DFT results

Q: What does PBEsol+DMFT give for tetragonal Hf4Mn (space group I4/m)?
A: The electronic heat capacity coefficient γ is 11.675 mJ/(mol K²).

Task: estimate the r2SCAN+rVV10 result for amorphous Nb65La18Bi12Si5 oxide (remark: a learned potential made the glass).
Answer: vibrational entropy at 300 K 2.55 k_B per atom and zero-point energy 68.2 meV/atom

Q: What does r2SCAN give for hexagonal Hf3Mo3As2P (space group P-62m)?
A: The energy above hull is 0.0 meV/atom, the cohesive energy is 5.90 eV/atom, the states at Fermi level is 0.34 per eV per atom, the unenhanced Sommerfeld coefficient is 7.29 mJ/(mol K²), the density is 11.35 g/cm³ and the formation energy with spin-orbit coupling is -0.884 eV/atom.

Q: What does r2SCAN give for monoclinic Y3UZr2N6 (space group C2/m)?
A: The energy above hull is 19 meV/atom, the cohesive energy is 6.72 eV/atom, the states at Fermi level is 0.33 per eV per atom, the unenhanced Sommerfeld coefficient is 9.5 mJ/(mol K²), the density is 7.84 g/cm³ and the formation energy with spin-orbit coupling is -1.907 eV/atom.

Q: What does r2SCAN give for Tb5Ge3B (space group P63/mcm)?
A: The energy above hull is 157 meV/atom, the states at Fermi level is 0.78 per eV per atom, the unenhanced Sommerfeld coefficient is 16.56 mJ/(mol K²) and the density is 8.20 g/cm³.

Task: estimate the r2SCAN result for orthorhombic ZrFeAl (space group Imma).
Answer: energy above hull 6 meV/atom, cohesive energy 5.05 eV/atom, states at Fermi level 0.55 per eV per atom, unenhanced Sommerfeld coefficient 3.87 mJ/(mol K²) and density 5.95 g/cm³

Task: estimate the PBEsol+DMFT result for Hf2NbC3 (space group P-3m1).
Answer: electronic heat capacity coefficient γ 3.888 mJ/(mol K²)

Q: What does r2SCAN give for orthorhombic CaPd5Bi2 (space group Immm)?
A: The energy above hull is 48 meV/atom, the cohesive energy is 3.80 eV/atom, the states at Fermi level is 0.47 per eV per atom, the unenhanced Sommerfeld coefficient is 8.88 mJ/(mol K²), the density is 10.2 g/cm³ and the formation energy with spin-orbit coupling is -0.369 eV/atom.